Computed values

half-Heusler PtHoSb was studied in r2SCAN (remark: 4f levels left out), where its convex hull distance ΔE_hull equals 0.0 meV/atom, its density equals 11.4 g/cm3 and its ΔEf with SOC equals -1.362 eV atom⁻¹.
Within r2SCAN+U, monoclinic strontium copper plutonium oxide SrCuPuO5 (space group #15) is found to have a convex hull distance ΔE_hull of 170 meV/atom and a density of 6.59 g/cm3.
orthorhombic sodium silver cadmium fluoride NaAgCdF4 (space group #74) was studied in r2SCAN, where its convex hull distance ΔE_hull equals 53 meV/atom, its cohesive energy per atom equals 3.41 eV atom⁻¹ and its density equals 4.82 g/cm3.
Within r2SCAN, rhombohedral lithium barium iron nitride Li3BaFeN3 (space group #148) is found to have a convex hull distance ΔE_hull of 17 meV/atom, a cohesive energy per atom of 3.81 eV atom⁻¹ and a density of 4.11 g/cm3.
Within r2SCAN+rVV10, C13H15N3O2 (space group P21/m) is found to have a convex hull distance ΔE_hull of 215 meV/atom, a cohesive energy per atom of 4.84 eV atom⁻¹ and a density of 1.43 g/cm3.
Within r2SCAN, monoclinic Nb3BaO7N (space group #8) is found to have a convex hull distance ΔE_hull of 101 meV/atom, a cohesive energy per atom of 6.57 eV atom⁻¹ and a density of 4.99 g/cm3.
GaCr5S8 (space group Cm) was studied in r2SCAN, where its convex hull distance ΔE_hull equals 65 meV/atom, its cohesive energy per atom equals 4.08 eV atom⁻¹ and its density equals 3.80 g/cm3.
RbNaSeO3 (space group P-3m1) was studied in r2SCAN, where its convex hull distance ΔE_hull equals 2 meV/atom, its cohesive energy per atom equals 3.72 eV atom⁻¹ and its density equals 3.90 g/cm3.
Within r2SCAN+rVV10, CaAsSe3 (space group P21/c) is found to have a convex hull distance ΔE_hull of 69 meV/atom, a cohesive energy per atom of 3.61 eV atom⁻¹ and a density of 4.52 g/cm3.
vaterite-type YBO3 (space group C2/c) was studied in r2SCAN, where its convex hull distance ΔE_hull equals 0.0 meV/atom, its cohesive energy per atom equals 7.14 eV atom⁻¹ and its density equals 4.50 g/cm3.
Ga2GeSe (space group I-42d) was studied in r2SCAN, where its convex hull distance ΔE_hull equals 0.0 meV/atom, its cohesive energy per atom equals 3.37 eV atom⁻¹ and its density equals 5.09 g/cm3.
Within r2SCAN, monoclinic potassium samarium palladium oxide KSmPdO3 (space group #12) (remark: 4f levels left out) is found to have a convex hull distance ΔE_hull of 0.0 meV/atom and a density of 6.23 g/cm3.
Within r2SCAN+rVV10, NdSmCl3 (space group C2/m) (remark: 4f levels left out) is found to have a convex hull distance ΔE_hull of 0.0 meV/atom and a density of 4.79 g/cm3.
orthorhombic francium thallium chloride FrTl3Cl4 (space group #65) was studied in r2SCAN+rVV10, where its convex hull distance ΔE_hull equals 60 meV/atom, its density equals 5.80 g/cm3 and its ΔEf with SOC equals -1.351 eV atom⁻¹.
Within r2SCAN, monoclinic lithium copper fluoride Li2CuF5 (space group #15) is found to have a convex hull distance ΔE_hull of 5 meV/atom, a cohesive energy per atom of 3.87 eV atom⁻¹ and a density of 3.56 g/cm3.
Ba2PoO5 (space group C2/c) was studied in r2SCAN, where its convex hull distance ΔE_hull equals 7 meV/atom, its cohesive energy per atom equals 4.58 eV atom⁻¹, its density equals 6.86 g/cm3 and its ΔEf with SOC equals -1.934 eV atom⁻¹.
Within r2SCAN, monoclinic MgZnTe2O6 (space group #15) is found to have a convex hull distance ΔE_hull of 81 meV/atom, a cohesive energy per atom of 4.02 eV atom⁻¹, a density of 5.10 g/cm3 and a ΔEf with SOC of -1.536 eV atom⁻¹.
Within r2SCAN, Na2CuF4 (space group P21/c) is found to have a convex hull distance ΔE_hull of 13 meV/atom, a cohesive energy per atom of 3.87 eV atom⁻¹ and a density of 3.49 g/cm3.
rhombohedral rubidium potassium gold arsenide RbK2Au3As2 (space group #166) was studied in r2SCAN+rVV10, where its convex hull distance ΔE_hull equals 0.0 meV/atom, its cohesive energy per atom equals 3.09 eV atom⁻¹, its density equals 6.89 g/cm3 and its ΔEf with SOC equals -0.550 eV atom⁻¹.
Within r2SCAN, orthorhombic sodium lithium neptunium oxide NaLiNpO4 (space group #74) is found to have a convex hull distance ΔE_hull of 43 meV/atom, a cohesive energy per atom of 5.31 eV atom⁻¹, a density of 5.88 g/cm3 and a ΔEf with SOC of -2.718 eV atom⁻¹.
Within r2SCAN+rVV10, orthorhombic sodium bismuth telluride Na8Bi2Te (space group #71) is found to have a convex hull distance ΔE_hull of 17 meV/atom, a cohesive energy per atom of 2.16 eV atom⁻¹, a density of 3.86 g/cm3 and a ΔEf with SOC of -0.633 eV atom⁻¹.
monoclinic lithium lead titanium fluoride LiPbTiF6 (space group #9) was studied in r2SCAN+U, where its convex hull distance ΔE_hull equals 9 meV/atom, its density equals 4.92 g/cm3 and its ΔEf with SOC equals -3.159 eV atom⁻¹.
Within r2SCAN, rhombohedral palladium ruthenium fluoride PdRuF6 (space group #148) is found to have a convex hull distance ΔE_hull of 0.0 meV/atom, a cohesive energy per atom of 3.74 eV atom⁻¹ and a density of 5.09 g/cm3.
triclinic molybdenum oxide Mo4O11 (space group #1) was studied in r2SCAN+U, where its convex hull distance ΔE_hull equals 4 meV/atom and its density equals 3.99 g/cm3.
Within r2SCAN, orthorhombic Sr6IrC2N7 (space group #18) is found to have a convex hull distance ΔE_hull of 0.0 meV/atom, a cohesive energy per atom of 5.02 eV atom⁻¹, a density of 4.95 g/cm3 and a ΔEf with SOC of -0.857 eV atom⁻¹.
Within r2SCAN, Rb4Pa3NpO12 (space group Im-3m) is found to have a convex hull distance ΔE_hull of 13 meV/atom, a cohesive energy per atom of 6.28 eV atom⁻¹, a density of 7.29 g/cm3 and a ΔEf with SOC of -3.277 eV atom⁻¹.
CsGaSbH (space group P3m1) was studied in r2SCAN+rVV10, where its convex hull distance ΔE_hull equals 0.0 meV/atom, its cohesive energy per atom equals 2.67 eV atom⁻¹, its density equals 4.87 g/cm3 and its ΔEf with SOC equals -0.440 eV atom⁻¹.
Within r2SCAN+U, tetragonal MnCuSbO6 (space group #102) is found to have a convex hull distance ΔE_hull of 61 meV/atom, a density of 6.09 g/cm3 and a ΔEf with SOC of -1.368 eV atom⁻¹.
K3WF7 (space group Cm) was studied in r2SCAN+U, where its convex hull distance ΔE_hull equals 0.0 meV/atom and its density equals 3.87 g/cm3.
Within r2SCAN, cubic MgBa2TeO6 (space group #225) is found to have a convex hull distance ΔE_hull of 0.0 meV/atom, a cohesive energy per atom of 5.03 eV atom⁻¹, a density of 6.44 g/cm3 and a ΔEf with SOC of -2.513 eV atom⁻¹.
tetragonal CoK5O2Se (space group #123) was studied in r2SCAN+rVV10, where its convex hull distance ΔE_hull equals 0.0 meV/atom, its cohesive energy per atom equals 3.27 eV atom⁻¹ and its density equals 2.53 g/cm3.
Rb2ThRe2N6 (space group C2/m) was studied in r2SCAN, where its convex hull distance ΔE_hull equals 33 meV/atom, its cohesive energy per atom equals 5.35 eV atom⁻¹, its density equals 6.48 g/cm3 and its ΔEf with SOC equals -0.679 eV atom⁻¹.